Simulation summary

formula & space group & functional & largest Pockels coefficient [pm/V] & largest n3r [pm/V] & largest n3r over the permittivity along the field [pm/V] \\
\hline
Zn3TeSe2 & Cc & r2SCAN and r2SCAN+rVV10 & 3.13 & 57.3 & 5.83 \\
tetragonal Ba₂S₃ & No. 109 & r2SCAN and r2SCAN+rVV10 & 4.88 & 50.2 & 5.05 \\
tetragonal AgMg₂InSe₄ & No. 121 & r2SCAN and r2SCAN+rVV10 & 2.44 & 32.5 & 3.98 \\